According to DFT-HSE06, GeTe3 [P4/mmm, no. 123] has a volume of the unit cell (4 atoms) of 117.8 Å³ and a volume per atom of 29.46 Å³.

According to non-SCC DFTB (tight binding), silica [Pna2_1, no. 33] has a volume of the unit cell (12 atoms) of 167.2 Å³.

At the r2SCAN0 level, Magnéli phase V5O9 [P-1] shows a volume of the unit cell (28 atoms) of 280.6 Å³.

According to DFT-r2SCAN, Li8Na4HgPb3 [Pm-3m, no. 221] has a volume of the unit cell of 337.2 Å³ and a number of atoms in the cell of 16.